Simulation summary

Task: estimate the r2SCAN meta-GGA result for CrCo2Rh (No. 119).
Answer: perceptual lightness L* 84, a* value -3, CIELAB yellow-blue coordinate b* 3 and CIELAB chroma 4

Task: estimate the r2SCAN meta-GGA result for La2NiGa (No. 11).
Answer: perceptual lightness L* 78, a* value 0.00, CIELAB yellow-blue coordinate b* 1 and CIELAB chroma 1

Q: What does r2SCAN meta-GGA give for Na6BaHg2 (No. 123)?
A: The perceptual lightness L* is 94, the a* value is 0.00, the CIELAB yellow-blue coordinate b* is 3 and the CIELAB chroma is 3.

Q: What does r2SCAN meta-GGA give for Rh3PdGa4 (No. 47)?
A: The perceptual lightness L* is 73, the a* value is 1, the CIELAB yellow-blue coordinate b* is 2 and the CIELAB chroma is 2.

Task: estimate the r2SCAN meta-GGA result for Y2ZrIn (No. 123).
Answer: perceptual lightness L* 79, a* value 0.00, CIELAB yellow-blue coordinate b* 9 and CIELAB chroma 9

Task: estimate the r2SCAN meta-GGA result for SrAuGa (No. 44).
Answer: perceptual lightness L* 80, a* value -3, CIELAB yellow-blue coordinate b* -3 and CIELAB chroma 4

Task: estimate the r2SCAN meta-GGA result for Rh5In4Sn (No. 123).
Answer: perceptual lightness L* 74, a* value -2, CIELAB yellow-blue coordinate b* 2 and CIELAB chroma 3

Task: estimate the r2SCAN meta-GGA result for La3GaGe (No. 59).
Answer: perceptual lightness L* 77, a* value -1, CIELAB yellow-blue coordinate b* 2 and CIELAB chroma 2

Q: What does r2SCAN meta-GGA give for Au3Sn2Ge (Cmc21)?
A: The perceptual lightness L* is 87, the a* value is -1, the CIELAB yellow-blue coordinate b* is 0.00 and the CIELAB chroma is 1.

Q: What does r2SCAN meta-GGA give for NbNi5Cu2 (I4/mmm)?
A: The perceptual lightness L* is 84, the a* value is 0.00, the CIELAB yellow-blue coordinate b* is 2 and the CIELAB chroma is 2.

Q: What does r2SCAN meta-GGA give for La2Ni5Zn5 (No. 47)?
A: The perceptual lightness L* is 80, the a* value is 1, the CIELAB yellow-blue coordinate b* is 4 and the CIELAB chroma is 4.

Task: estimate the r2SCAN meta-GGA result for Y2RuSnSi (No. 12).
Answer: perceptual lightness L* 72, a* value 1, CIELAB yellow-blue coordinate b* -2 and CIELAB chroma 2